crystal  symmetry  system  theory  result  measured
Rb4FeTeCl12  P4/mmm  -  r²SCAN+U+rVV10  energy above hull 11 meV/atom; states at Fermi level 0.32 per eV per atom; unenhanced Sommerfeld coefficient 13.5 mJ/(mol K²); density 3.21 g/cm³; formation energy with spin-orbit coupling -1.498 eV/atom  -
nickel vanadium telluride Ni3VTe4  P-43m  -  r2SCAN  energy above hull 57 meV/atom; cohesive energy 3.72 eV/atom; states at Fermi level 0.50 per eV per atom; unenhanced Sommerfeld coefficient 9.44 mJ/(mol K²); density 6.57 g/cm³; formation energy with spin-orbit coupling -0.250 eV/atom  -
nickel gallium sulfide Ni2GaS3  Cc  (010) surface, 5.4-Å-thick slab  PBEsol+DMFT  electronic heat capacity coefficient γ 29.748 mJ/(mol K²)  -
Hf2ZrCo4As4  Pm  -  r2SCAN  energy above hull 80 meV/atom; cohesive energy 5.08 eV/atom; states at Fermi level 0.33 per eV per atom; unenhanced Sommerfeld coefficient 8.6 mJ/(mol K²); density 9.43 g/cm³; formation energy with spin-orbit coupling -0.648 eV/atom  -
CaFe2O4-type calcium gallate (CaGa2O4)  -  -  r²SCAN, harmonic, at constant volume  harmonic heat capacity at 298 K by r2SCAN 134.4 J/(mol K)  -
Cs2TeCl  Cmcm  -  r²SCAN+rVV10  energy above hull 146 meV/atom; cohesive energy 2.92 eV/atom; states at Fermi level 0.12 per eV per atom; unenhanced Sommerfeld coefficient 1.12 mJ/(mol K²); density 3.70 g/cm³; formation energy with spin-orbit coupling -1.575 eV/atom  -
TlFeBr3  Pnma  -  r²SCAN+U+rVV10  vibrational entropy (50 K) 50.0 J/(mol K); vibrational entropy (100 K) 110.5 J/(mol K); vibrational entropy (200 K) 188.5 J/(mol K); vibrational entropy (298 K) 236.5 J/(mol K); vibrational entropy (600 K) 322.5 J/(mol K); vibrational entropy (1000 K) 386.0 J/(mol K)  -
Ta2W3 intermetallic  P4/mmm  -  r2SCAN  energy above hull 16 meV/atom; cohesive energy 8.06 eV/atom; states at Fermi level 0.52 per eV per atom; unenhanced Sommerfeld coefficient 6.15 mJ/(mol K²); density 18.29 g/cm³; formation energy with spin-orbit coupling -0.099 eV/atom  Ta0.40W0.60 (alloy, A2 (bcc), Im-3m): Sommerfeld coefficient = 1.63 mJ/(mol K²) (low-temperature calorimetry)
Pd2PtZn2 intermetallic  Cmmm  -  r2SCAN  energy above hull 90 meV/atom; cohesive energy 3.82 eV/atom; states at Fermi level 0.25 per eV per atom; unenhanced Sommerfeld coefficient 2.95 mJ/(mol K²); density 12.18 g/cm³; formation energy with spin-orbit coupling -0.435 eV/atom  -
La2Rh3Ir intermetallic  R-3m  -  r2SCAN  energy above hull 0.0 meV/atom; cohesive energy 5.96 eV/atom; states at Fermi level 0.39 per eV per atom; unenhanced Sommerfeld coefficient 5.58 mJ/(mol K²); density 11.49 g/cm³; formation energy with spin-orbit coupling -0.744 eV/atom  -
ordered HfIrCoIn0.5Ga0.5  I-4  -  PBEsol+DMFT  electronic heat capacity coefficient γ 17.344 mJ/(mol K²)  -
Li5Ba3Cu2  P4/mbm  -  r²SCAN, harmonic, at constant volume  harmonic heat capacity at 298 K by r2SCAN 234 J/(mol K)  -
BaAg3 intermetallic  R-3m  -  r2SCAN  energy above hull 28 meV/atom; cohesive energy 2.86 eV/atom; states at Fermi level 0.35 per eV per atom; unenhanced Sommerfeld coefficient 3.24 mJ/(mol K²); density 6.99 g/cm³  -
rubidium magnesium iodide (RbMgI3)  Pnma  -  r²SCAN+rVV10  isochoric heat capacity (50 K) 76.0 J/(mol K); isochoric heat capacity (100 K) 105.0 J/(mol K); isochoric heat capacity (200 K) 118.5 J/(mol K); isochoric heat capacity (298 K) 122.0 J/(mol K); isochoric heat capacity (600 K) 124.0 J/(mol K); isochoric heat capacity (1000 K) 124.5 J/(mol K)  -
Co2IrNi3Ga2 intermetallic  P-4m2  under biaxial strain of -0.75% in the (001) plane  PBEsol+DMFT  electronic heat capacity coefficient γ 79.688 mJ/(mol K²)  -
EuFe4Al8 intermetallic  I4/mmm  -  r2SCAN  vibrational entropy (50 K) 13 J/(mol K); vibrational entropy (100 K) 72 J/(mol K); vibrational entropy (200 K) 211 J/(mol K); vibrational entropy (298 K) 318 J/(mol K); vibrational entropy (600 K) 532 J/(mol K); vibrational entropy (1000 K) 694 J/(mol K)  -
TiPdZn  P-62m  -  r2SCAN  energy above hull 36 meV/atom; cohesive energy 3.91 eV/atom; states at Fermi level 0.61 per eV per atom; unenhanced Sommerfeld coefficient 4.35 mJ/(mol K²); density 8.15 g/cm³  -
Si2OS3  P-4n2  -  a learned potential, harmonic, at constant volume, without any electrons' part, on a structure that the potential relaxed and DFT didn't  harmonic heat capacity at 298 K by a learned potential 111.6 J/(mol K)  -
Ca5Ag2In intermetallic  I4/mcm  -  r2SCAN  energy above hull 0.0 meV/atom; cohesive energy 2.68 eV/atom; states at Fermi level 0.57 per eV per atom; unenhanced Sommerfeld coefficient 10.72 mJ/(mol K²); density 3.63 g/cm³  -
PdGaAl intermetallic  I4mm  -  r2SCAN  energy above hull 115 meV/atom; cohesive energy 4.01 eV/atom; states at Fermi level 0.22 per eV per atom; unenhanced Sommerfeld coefficient 1.56 mJ/(mol K²); density 7.51 g/cm³  -
uranium zirconium carbide UZr5C6  C2/m  -  r²SCAN, harmonic, at constant volume  harmonic heat capacity at 298 K by r2SCAN 234 J/(mol K)  -
Pt2GaSn intermetallic  Pnma  -  r2SCAN  energy above hull 13 meV/atom; cohesive energy 5.01 eV/atom; states at Fermi level 0.35 per eV per atom; unenhanced Sommerfeld coefficient 3.32 mJ/(mol K²); density 13.16 g/cm³; formation energy with spin-orbit coupling -0.612 eV/atom  -
La2LiHO3  Immm  -  r2SCAN  isochoric heat capacity (50 K) 24.5 J/(mol K); isochoric heat capacity (100 K) 62.3 J/(mol K); isochoric heat capacity (200 K) 108.5 J/(mol K); isochoric heat capacity (298 K) 130.9 J/(mol K); isochoric heat capacity (600 K) 158.2 J/(mol K); isochoric heat capacity (1000 K) 168.0 J/(mol K)  -
ZnSeO3·H2O  P21/c  -  r²SCAN+rVV10  vibrational entropy (50 K) 12.0 J/(mol K); vibrational entropy (100 K) 40.0 J/(mol K); vibrational entropy (200 K) 96.8 J/(mol K); vibrational entropy (298 K) 144.0 J/(mol K); vibrational entropy (600 K) 246.4 J/(mol K); vibrational entropy (1000 K) 333.6 J/(mol K)  standard entropy = 39 cal/(mol K) for ZnSeO3(H2O)1 (298 K)
titanium gallium carbide Ti6GaC3  P21/m  -  r2SCAN  energy above hull 106 meV/atom; cohesive energy 6.10 eV/atom; states at Fermi level 0.49 per eV per atom; unenhanced Sommerfeld coefficient 11.6 mJ/(mol K²); density 4.97 g/cm³  -
PtNi5 intermetallic  P-3m1  -  PBEsol+DMFT  electronic heat capacity coefficient γ 127.92 mJ/(mol K²)  -
CuCrTeO6  P42nm  -  r²SCAN+U  energy above hull 48 meV/atom; states at Fermi level 0.22 per eV per atom; unenhanced Sommerfeld coefficient 4.59 mJ/(mol K²); density 6.07 g/cm³; formation energy with spin-orbit coupling -1.339 eV/atom  -
lanthanum molybdenum nitride LaMoN3  R3c  -  r2SCAN  isochoric heat capacity (50 K) 19.0 J/(mol K); isochoric heat capacity (100 K) 44.5 J/(mol K); isochoric heat capacity (200 K) 77.5 J/(mol K); isochoric heat capacity (298 K) 95.5 J/(mol K); isochoric heat capacity (600 K) 115.0 J/(mol K); isochoric heat capacity (1000 K) 121.0 J/(mol K)  -
Pu2Br5  P21/m  -  r²SCAN+rVV10  energy above hull 0.0 meV/atom; cohesive energy 4.05 eV/atom; states at Fermi level 0.86 per eV per atom; unenhanced Sommerfeld coefficient 14.21 mJ/(mol K²); density 6.75 g/cm³; formation energy with spin-orbit coupling -1.867 eV/atom  -
potassium strontium niobium oxide KSr2Nb3O9  P-3m1  -  r2SCAN  energy above hull 0.0 meV/atom; cohesive energy 6.31 eV/atom; states at Fermi level 0.21 per eV per atom; unenhanced Sommerfeld coefficient 7.2 mJ/(mol K²); density 5.42 g/cm³  -
Cs3InO3  P21/c  -  r²SCAN+rVV10  vibrational entropy (50 K) 52.5 J/(mol K); vibrational entropy (100 K) 118.3 J/(mol K); vibrational entropy (200 K) 209.3 J/(mol K); vibrational entropy (298 K) 269.5 J/(mol K); vibrational entropy (600 K) 385.0 J/(mol K); vibrational entropy (1000 K) 473.2 J/(mol K)  -
ScMgPd4Sn2  R-3m  -  r2SCAN  energy above hull 11 meV/atom; cohesive energy 4.35 eV/atom; states at Fermi level 0.42 per eV per atom; unenhanced Sommerfeld coefficient 7.92 mJ/(mol K²); density 8.87 g/cm³; formation energy with spin-orbit coupling -0.760 eV/atom  -